crystal	symmetry	theory	result
orthorhombic Y4BSe3	Cmmm	LDA	volume 21.7 Å³/atom
Sc4Rh5Zn	P4/mmm	r²SCAN	resistivity times mean free path along worst axis 21.6 ×10⁻¹⁶ Ω m²